First-principles data

r²SCAN+rVV10 gives C$_{24}$H$_{30}$N$_4$O$_6$P$_2$ (space group P-1) an elastic constant (C44) of 9.4 GPa, an elastic constant (C55) of 7.3 GPa, an elastic constant (C66) of 12.5 GPa, an elastic constant (C14) of 4.6 GPa, an elastic constant (C15) of 2.3 GPa and an elastic constant (C16) of 2.5 GPa. r2SCAN meta-GGA gives ScHf$_2$Fe (space group Cmcm) an elastic constant (C44) of 12.3 GPa, an elastic constant (C55) of 51.8 GPa and an elastic constant (C66) of 49.9 GPa. r2SCAN meta-GGA predicts that Ti$_5$Mo (space group P-1) has an elastic constant (C44) of 46.6 GPa, an elastic constant (C55) of 61.6 GPa, an elastic constant (C66) of 51.4 GPa, an elastic constant (C14) of 4.7 GPa, an elastic constant (C15) of -1.7 GPa and an elastic constant (C16) of -5.0 GPa. r²SCAN+rVV10 predicts that La4PTe3 (space group I4/mmm) has an elastic constant (C11) of 160 GPa, an elastic constant (C12) of 15.9 GPa, an elastic constant (C13) of 17.0 GPa, an elastic constant (C33) of 148 GPa, an elastic constant (C44) of 17.2 GPa and an elastic constant (C66) of 17.5 GPa.